First-principles data

Q: What does DFT-r2SCAN give for PbTi2O6 [C2/m]?
A: The volume of the unit cell is 217.1 Å³, the number of atoms in the cell is 18 and the volume per atom is 12.06 Å³.

Q: What does rVV10 give for SnTeSe [P1, #1]?
A: The unit cell volume (Z = 3) is 266.0 Å³.

Task: estimate the DFT-r2SCAN result for Rh3Zn2In2 [C2/m, #12].
Answer: unit-cell volume (14 atoms) 223.6 Å³ and volume per atom 15.97 Å³

Q: What does DFT-PBE give for Hf4NbN5 [I4/mmm, #139]?
A: The cell volume is 229.3 Å³, the number of formula units Z is 2 and the volume per atom is 11.46 Å³.

Q: What does DFT-PBE give for PtPdNi2 [P4mm, #99]?
A: The unit cell volume (4 atoms) is 53.17 Å³.

Q: What does BEEF-vdW give for Ag2HfP2 [P-3m1, #164]?
A: The unit-cell volume is 94.07 Å³ and the number of formula units Z is 1.

Task: estimate the DFT-PBEsol result for KNaTe [P4/nmm, #129].
Answer: conventional cell volume 204.9 Å³ and number of atoms in the cell 6

Q: What does DFT-r2SCAN give for FeRuAl4 [F222, #22]?
A: The cell volume (24 atoms) is 320.6 Å³ and the volume per atom is 13.36 Å³.

Task: estimate the DFT-r2SCAN result for TaGa2Al [I4/mmm, #139].
Answer: unit cell volume (Z = 2) 123.7 Å³ and volume per atom 15.46 Å³

Task: estimate the r2SCAN+rVV10 result for Fe4SnSe3S2 [P1, #1].
Answer: unit cell volume 1334 Å³, number of formula units Z 6 and volume per atom 22.23 Å³

Task: estimate the DFT-r2SCAN result for Pt2Sb [Aea2].
Answer: cell volume V (24 atoms) 452.6 Å³

Task: estimate the r2SCAN+SOC result for HfTiZnGa [I-4m2, #119].
Answer: cell volume 132.6 Å³ and number of formula units Z 2

Task: estimate the OFR2 result for rock salt ScN.
Answer: cell volume V (8 atoms) 90.28 Å³

Q: What does r2SCAN+D4 give for CsSmGeSe4 [P212121]?
A: The unit cell volume is 881.7 Å³, the number of atoms in the cell is 28 and the volume per atom is 31.49 Å³.

Task: estimate the DFT-r2SCAN result for LaCu2Zn10 [Fmmm, #69].
Answer: unit cell volume (Z = 4) 794.0 Å³ and volume per atom 15.27 Å³

Q: What does PET-OMAD-S (machine-learned potential) give for MgHfIrAl [F-43m, #216]?
A: The volume of the unit cell (Z = 4) is 260.0 Å³.